Simulation summary

Compound & Symmetry & Method & Vibrational entropy (50 K) [J/(mol K)] & Vibrational entropy (100 K) [J/(mol K)] & Vibrational entropy (200 K) [J/(mol K)] & Vibrational entropy (298 K) [J/(mol K)] & Vibrational entropy (600 K) [J/(mol K)] & Vibrational entropy (1000 K) [J/(mol K)] \\
\hline
Y2ScInS6 & R3, no. 146 & DFT (r2SCAN) & 30 & 97 & 220 & 307 & 474 & 600 \\
Na3POS3 & Cmc21 & DFT (r2SCAN) & 24.0 & 76.0 & 164.0 & 228.0 & 354.4 & 453.6 \\
Zr2N2Se & P63/mmc, no. 194 & DFT (r2SCAN) & 5.5 & 26.5 & 70.5 & 107.0 & 183.5 & 245.0 \\
Ag2NiF4 & Pbam & r²SCAN+U & 28.7 & 76.3 & 158.2 & 217.7 & 332.5 & 420.0 \\
CaCuN & P42/mmc, no. 131 & DFT (r2SCAN) & 5.1 & 20.7 & 52.2 & 76.2 & 123.6 & 160.5 \\
Na2AuBi & Cmcm, no. 63 & r²SCAN+rVV10 & 41.6 & 89.6 & 151.6 & 190.0 & 258.8 & 309.6 \\
YBiO4 & P21/c & DFT (r2SCAN) & 9.0 & 33.6 & 84.6 & 128.4 & 220.2 & 293.4 \\
Be3P2 & P42/nmc, no. 137 & DFT (r2SCAN) & 2.0 & 13.0 & 47.5 & 80.5 & 155.0 & 215.5 \\